First-principles data

compound; space group; functional; remark; result
orthorhombic AgB₃O₅; Pna2₁, No. 33; r2SCAN meta-GGA; -; "conventional cell volume 369.0 Å³; number of formula units Z 4"
tetragonal NbVPt₂; P4/mmm, No. 123; HSE06 hybrid DFT; -; "volume of the unit cell 59.74 Å³; number of formula units Z 1"
rhombohedral Al₂Ga₂NP₃; R3m, No. 160; GFN1-xTB (tight binding); -; "volume of the conventional unit cell (hexagonal axes, Z = 3) 475.7 Å³; volume per atom 19.82 Å³"
SrCaNI; P63mc; DFT (PBEsol); -; cell volume (8 atoms) 192.5 Å³
V4SiSe8; F-43m; r2SCAN meta-GGA; -; "cell volume V 1078 Å³; number of formula units Z 4"
Pb2SnS2Se; I4/mmm; PET-OMat-S (machine-learned potential); -; "unit cell volume (12 atoms) 327.9 Å³; volume per atom 27.32 Å³"
Bi2CrO6; Aea2; r2SCAN meta-GGA; -; cell volume (36 atoms) 498.2 Å³
monoclinic BaMnAs₂O₈; C2/m, No. 12; r2SCAN meta-GGA; not the ground state; "cell volume V 334.9 Å³; number of formula units Z 2"
orthorhombic Y₄CoGe₈; Pmm2, No. 25; r2SCAN meta-GGA; -; "cell volume 263.1 Å³; number of formula units Z 1; volume per atom 20.24 Å³"
triclinic AuO₂F₆; P1̄, No. 2; HSE06+D3(BJ); -; "cell volume 124.9 Å³; number of atoms in the cell 9"
tetragonal Hf₂NiSi₂; P4/mbm, No. 127; PET-OMat-S (machine-learned potential); -; "volume of the conventional unit cell 157.8 Å³; number of atoms in the cell 10"
Mg4STe3; Cm; DFT (PBEsol); -; "unit-cell volume 484.4 Å³; number of formula units Z 2"
trigonal MgZnPI; P3m1, No. 156; PET-OMAD-S (machine-learned potential); -; "volume of the unit cell 111.2 Å³; number of formula units Z 1"
GaI; C2/m; PET-OMAD-S+D3(BJ) (machine-learned potential); -; cell volume V (Z = 4) 273.2 Å³
CaAg2GeO4; I222; r2SCAN meta-GGA; -; cell volume (Z = 2) 226.3 Å³
tetragonal RbGeBr₂I; P4/mmm, No. 123; DFT (PBE); -; "unit cell volume 185.6 Å³; number of formula units Z 1; volume per atom 37.12 Å³"
hexagonal ZrPdGe; P6₃mc, No. 186; DFT (PBEsol); -; "unit cell volume 103.7 Å³; number of formula units Z 2"
MgCoCuZn; Pmmm; SevenNet-l3i5 (machine-learned potential); -; "unit cell volume (Z = 1) 53.49 Å³; volume per atom 13.37 Å³"
AlNi; C2/m; DFT (PBEsol); -; "volume of the conventional unit cell 252.0 Å³; number of formula units Z 10; volume per atom 12.60 Å³"
orthorhombic K₂PdF₃Br; Amm2, No. 38; HSE06 hybrid DFT; -; "unit cell volume 296.4 Å³; number of atoms in the cell 14"
Ca2Hf7O16; R-3; r2SCAN meta-GGA; -; "volume of the unit cell (hexagonal axes) 913.5 Å³; number of formula units Z 3; volume per atom 12.18 Å³"
trigonal BaMgSbH; P3m1, No. 156; WC; -; "volume of the unit cell (4 atoms) 97.90 Å³; volume per atom 24.48 Å³"
rhombohedral Zr₂TiN; R3̄m, No. 166; r2SCAN meta-GGA; -; "conventional cell volume (hexagonal axes) 204.1 Å³; number of atoms in the cell 12; volume per atom 17.01 Å³"
monoclinic GeCSi₆; Pm, No. 6; SevenNet-l3i5 (machine-learned potential); -; unit cell volume (8 atoms) 144.7 Å³
tetragonal FeCo₆Pt₇; P4/mmm, No. 123; DFT (PBE); -; "cell volume V 190.5 Å³; number of atoms in the cell 14"
KMgVO4; Pnma; r2SCAN meta-GGA; -; unit cell volume (Z = 4) 370.2 Å³
A15 Cr₃Ge; -; r2SCAN meta-GGA; -; "conventional cell volume 102.4 Å³; number of atoms in the cell 8"
NiSi; Pmmn; r2SCAN meta-GGA; -; cell volume V (Z = 2) 45.33 Å³
monoclinic Cd₄HgS₃Te₂; Cm, No. 8; MACE-MPA-0 (machine-learned potential); -; "conventional cell volume 602.3 Å³; number of formula units Z 2; volume per atom 30.11 Å³"
LiMn3Ti2O10; P1; r²SCAN+U; -; "unit-cell volume 178.4 Å³; number of formula units Z 1"
rhombohedral Hf₈O₁₃; R3̄, No. 148; DFT (PBE); -; "cell volume V (hexagonal axes) 891.2 Å³; number of formula units Z 3; volume per atom 14.15 Å³"
tetragonal K₂CaCl₄; I4/mmm, No. 139; DFT (PBEsol); -; "volume of the unit cell 434.0 Å³; number of atoms in the cell 14; volume per atom 31.00 Å³"